Computed values

At the HSE06 level, α-germanium selenide (Pnma) shows a calculated band gap of 1.36 eV. In the lab, it shows a band gap of 1.16 eV (orthorhombic).
At the PBEsol+DMFT level, cubic BNbO4 (F-43m) ((001)-plane biaxial strain: -1%) shows a calculated band gap of 5.63 eV.